B3PW91 run on cubic RbI (rubidium iodide) (space group #216) finished: calculated direct gap E_g,dir = 5.376 eV [observed: RbI (rocksalt, Fm-3m): band gap 6.1 eV]